Formula & Symmetry & Case & Theory & Remark & Result \\
\hline
Co$_{2}$In$_{3}$ & P-3m1, #164 & - & DFT (PBEsol) & doubtful: two programs disagree under PBEsol & spin polarization near the Fermi level -24.90 % \\
powellite (calcium molybdate) & - & interstitial Mo (Mo$_{i}$) & hybrid DFT (HSE06) & - & zero-phonon energy for electron capture at a centre of charge +3 2.90 eV; E$_{rel}$ (e⁻ capture at q = +3) 1.12 eV; mean energy of the phonons coupled to electron capture by a center of charge +3 53 meV; lower bound on the Huang–Rhys factor S for electron capture in charge state +3 21.3; classical barrier height E$_{b}$ for radiationless electron capture at defect charge +3 0.71 eV; vertical emission energy for radiative electron capture by the +3 state 1.78 eV \\
BaCa$_{2}$As$_{2}$ & P-3m1, #164 & at 600 K & r²SCAN+rVV10 & - & lattice thermal conductivity along the a axis 1.7 W m⁻¹ K⁻¹; κ$_{L}$ along b 1.7 W m⁻¹ K⁻¹; c-axis lattice thermal conductivity 1.5 W m⁻¹ K⁻¹ \\
Y2ReB6 & Pbam & - & DFT (r2SCAN) & - & worst-axis resistivity scaling figure of merit ρ$_{0}$ × λ 119 ×10⁻¹⁶ Ω m² \\
Rh5PbSb3 & Cmcm & - & DFT (r2SCAN) & - & atomic volume 20.0 Å^3/atom \\
Y$_{2}$MgSe$_{4}$ spinel & - & interstitial Se (Se$_{i}$), in the growth that favours it most & r²SCAN+rVV10 with HSE06 band edges & - & defect formation energy ΔH$_{D}$,q (q = +2, E$_{F}$ = E$_{V}$) 0.78 eV; defect formation energy ΔH$_{D}$,q (q = +1, E$_{F}$ = E$_{V}$) 0.84 eV; defect formation energy ΔH$_{D}$,q (q = 0, E$_{F}$ = E$_{V}$) 1.31 eV; defect formation energy ΔH$_{D}$,q (q = -2, E$_{F}$ = E$_{V}$) 5.92 eV \\
Hf$_{3}$RuCu$_{2}$ & P4/mmm, #123 & - & DFT (r2SCAN) & - & atomic volume 16.8 Å^3/atom \\
MgZnHg$_{4}$Se$_{4}$Te$_{2}$ & Cm, #8 & - & DFT (PBEsol) & - & lowest Γ-point phonon frequency excluding acoustic modes (imaginary reported as negative) 22.15 cm-1 \\
CuSe$_{2}$ (copper diselenide) & - & slab model of the (10-10) surface, about 10 Å thick, with S for the outermost Se & DFT (LDA) & - & density of states within about 0.2 eV of the Fermi energy 0.508 states/eV per atom \\
SiSn & Pnnm & (110) surface, 9.8 Å film, hydrogen-capped & hybrid DFT (HSE06) & - & surface EA 3.49 eV \\
FeAl$_{6}$ & Cmcm, #63 & F interstitial (F$_{i}$) & DFT (r2SCAN) & - & binding energy of a single interstitial F atom 2.85 eV; relaxation volume Ω$_{rel}$ of an interstitial fluorine atom 9.1 Å³; Δμ$_{tot}$ of the cell upon incorporation of a single F atom 0.00 Bohr magnetons \\
CaYbGe$_{2}$N$_{4}$ & I-4, #82 & - & hybrid DFT (HSE06) & - & computed VBM–CBM gap 2.05 eV \\
CsNaZnS$_{2}$ & C2/c, #15 & - & r²SCAN+rVV10 & - & band gap pressure coefficient 122 meV/GPa; computed hydrostatic deformation potential of the gap (dE_g/dlnV) -4.10 eV; computed derivative of the smallest direct gap with respect to ln V -4.10 eV; K 33.5 GPa \\
Ti$_{9}$GaAl$_{2}$ & P4/mmm, #123 & - & DFT (r2SCAN) & - & principal EFG component V$_{zz}$ at the Ga site 0.11 ×10²¹ V/m²; η$_{Q}$(Ga) 0.00; magnitude of C$_{Q}$(Ga) 0.445 MHz; highest-frequency Ga NQR line 0.222 MHz; principal EFG component V$_{zz}$ at the Al site -0.14 ×10²¹ V/m²; η$_{Q}$(Al) 0.00 \\
LiSbF$_{6}$ (lithium hexafluoroantimonate) & R-3, #148 & 121Sb Mössbauer resonance & DFT (r2SCAN) & - & Sb isomer shift δ (vs. InSb) 10.26 mm/s; quadrupolar coupling constant at the Sb nucleus 0.21 mm/s; principal EFG component V$_{zz}$ at the Sb site -0.48 ×10²¹ V/m²; η$_{Q}$(Sb) 0.00 \\
CaCu2O4 & I41/a & - & DFT (r2SCAN) & - & computed minimum vertical gap between the valence and conduction bands 1.02 eV \\